r2SCAN run on ZnAuZrSc (space group #25) finished: volume dependence of the magnetic moment, ∂ln m/∂ln V = 2.47
r2SCAN+rVV10 run on TiAl2S4 (space group #160) (remark: the magnetic order is undecided) finished: net magnetization = 0.17 Bohr magnetons per atom